Computed values

When Mg3BN3 (P63/mmc) is calculated with evGW0 from r²SCAN, the evGW0 direct band gap is 3.51 eV.